Within DFT (LDA), PdCoB2 (I-4m2) is found to have a volume of the conventional unit cell (Z = 4) of 139.5 Å³.
CsAg2MoCl8 (#2) was studied in r2SCAN+U+rVV10, where its volume of the conventional unit cell (12 atoms) equals 317.5 Å³ and its volume per atom equals 26.46 Å³.
HgNiF6 (#148) was studied in DFT (r2SCAN), where its volume of the conventional unit cell (hexagonal axes) equals 301.9 Å³ and its number of formula units Z equals 3.
Within DFT (PBEsol), Ru3Ni2Co2 (#166) is found to have a volume of the conventional unit cell (hexagonal axes, Z = 3) of 250.3 Å³.
Within r2SCAN+U+rVV10, Ni4Al2O7 (#164) is found to have a volume of the conventional unit cell of 125.7 Å³, a number of formula units Z of 1 and a volume per atom of 9.670 Å³.
YTlTe2 (#12) was studied in PET-OMAD-S (machine-learned potential), where its volume of the conventional unit cell equals 263.1 Å³ and its number of atoms in the cell equals 8.
Within MACE-MPA-0+D3(BJ) (machine-learned potential), Ga2NP (#31) is found to have a volume of the conventional unit cell of 122.6 Å³ and a number of formula units Z of 2.
Ga4BNP4 (#160) was studied in DFT (r2SCAN), where its volume of the conventional unit cell (hexagonal axes, Z = 3) equals 499.8 Å³.
La2InAlTa2O10 (#15) was studied in DFT (r2SCAN), where its volume of the conventional unit cell equals 874.9 Å³ and its number of atoms in the cell equals 64.
Within hybrid DFT (HSE06), CuMgInTe3 (#122) is found to have a volume of the conventional unit cell (Z = 8) of 1517 Å³.
ordered Hf0.3Ti0.7O2 (#13) was studied in hybrid DFT (HSE06), where its volume of the conventional unit cell equals 634.8 Å³ and its number of atoms in the cell equals 60.
KTl2AlF6 (#225) was studied in BLYP, where its volume of the conventional unit cell equals 711.7 Å³ and its number of atoms in the cell equals 40.
Within DFT (r2SCAN), LiPtSi4 (#140) is found to have a volume of the conventional unit cell of 344.2 Å³ and a number of formula units Z of 4.
Within MACE-MPA-0 (machine-learned potential), tetragonal perovskite barium metatitanate is found to have a volume of the conventional unit cell (5 atoms) of 67.18 Å³.
Within MACE-MPA-0 (machine-learned potential), Ta5Mo4Ni (P4/mmm) is found to have a volume of the conventional unit cell of 164.6 Å³ and a number of formula units Z of 1.
Nd5Hf3N8 (#166) was studied in DFT (r2SCAN), where its volume of the conventional unit cell (hexagonal axes, Z = 3) equals 702.7 Å³ and its volume per atom equals 14.64 Å³.
Within DFT (r2SCAN), ZrSnCl6 (#159) is found to have a volume of the conventional unit cell of 498.4 Å³, a number of formula units Z of 2 and a volume per atom of 31.15 Å³.
Ca2SbPtN2 (Pmmm) was studied in DFT (LDA), where its volume of the conventional unit cell (6 atoms) equals 103.8 Å³.
Within r2SCAN+rVV10, Ag2BeSiTe4 (#82) is found to have a volume of the conventional unit cell of 441.8 Å³, a number of formula units Z of 2 and a volume per atom of 27.61 Å³.
Mg31Zn8RuO40 (#65) was studied in DFT (r2SCAN), where its volume of the conventional unit cell equals 1506 Å³ and its number of atoms in the cell equals 160.
Within optPBE-vdW, cobalt digermanide (#58) is found to have a volume of the conventional unit cell (Z = 2) of 93.90 Å³.
GaBNAs (#31) was studied in MACE-MPA-0 (machine-learned potential), where its volume of the conventional unit cell (8 atoms) equals 106.5 Å³.
Within PET-OMat-S (machine-learned potential), Lu3RhO (#167) is found to have a volume of the conventional unit cell (hexagonal axes) of 564.1 Å³ and a number of formula units Z of 6.
Within DFT (r2SCAN), KNF6 (#166) is found to have a volume of the conventional unit cell (hexagonal axes, Z = 3) of 305.3 Å³ and a volume per atom of 12.72 Å³.